Simulation summary

Q: What does r²SCAN give for Ti3Ta2NbGe4 (space group Amm2)?
A: The unit cell volume is 323.5 Å³ and the number of formula units Z is 2.

Task: estimate the rev-vdW-DF2 result for Sn$_2$ZrSe$_4$Te$_2$ (space group P$\bar{3}$m1).
Answer: unit cell volume (9 atoms) 249.4 Å³